Computed values

Mg₆SeTe₅ (R3) | HSE06 hybrid DFT | theoretical band gap 3.16 eV
Al₄Mn₁₃Sb₂Si₂O₂₈ (C2/m) | r2SCAN+U | field gradient Vzz (Al) 1.67 ×10²¹ V/m² | field gradient's asymmetry (Al) 0.34 | quadrupole coupling size (Al) 5.92 MHz | highest NQR line (Al) 1.74 MHz | field gradient Vzz (Sb) -5.95 ×10²¹ V/m² | field gradient's asymmetry (Sb) 0.55
alpha-quartz SiO₂, Mg at the Si position complexed with Mg at the Si position (Mg(Si)–Mg(Si)) | HSE06 hybrid DFT (remark: Mg_Si–Mg_Si(-3) may not be converged; Mg_Si–Mg_Si(-4) may not be converged; Mg_Si–Mg_Si can rearrange into a lower defect) | transition level above valence band (-3/-4) 5.19 eV | transition level below conduction band (-3/-4) 2.59 eV
Cu2MgGeSe4 (I-42m) | r2SCAN meta-GGA | distance to the next valence band 0.00 eV